Computed values

monoclinic NaLi3GeO4 in P2_1/m / DFT (PBE) / mass density: 3.10 g/cm^3 / energy relative to competing phases: 20 meV/atom / energy of cohesion: 4.36 eV/atom
rhombohedral Zr2Mn3Co3Ir2 in R-3m / DFT (r2SCAN) / mass density: 10.34 g/cm^3 / energy of cohesion: 5.40 eV/atom / electronic density of states at the Fermi level N(E_F): 0.33 per eV per atom
rhombohedral Li6Dy4S9 in R3m / DFT (r2SCAN) / mass density: 4.31 g/cm^3 / energy relative to competing phases: 37 meV/atom
rhombohedral Rh3Be4 in R-3 / DFT (r2SCAN) / mass density: 8.00 g/cm^3 / energy relative to competing phases: -8 meV/atom / energy of cohesion: 5.15 eV/atom / electronic density of states at the Fermi level N(E_F): 0.31 per eV per atom
hexagonal Th3Ge3BH2 in P-62m / DFT (r2SCAN) / mass density: 8.93 g/cm^3 / energy of cohesion: 5.13 eV/atom / electronic density of states at the Fermi level N(E_F): 0.343 per eV per atom
cubic V4Fe3Ir4Be5 in P-43m / DFT (r2SCAN) / mass density: 10.83 g/cm^3 / energy of cohesion: 5.40 eV/atom / electronic density of states at the Fermi level N(E_F): 0.11 per eV per atom
witherite (BaCO3) in Pnma / DFT (r2SCAN) / mass density: 4.29 g/cm^3 / energy relative to competing phases: -391 meV/atom / energy of cohesion: 6.09 eV/atom; vs observed: density 4.29 g/cm³ (witherite, specific gravity)
trigonal Cs2LiVF6 in P-3m1 / r²SCAN+U / mass density: 4.22 g/cm^3 / energy relative to competing phases: 14 meV/atom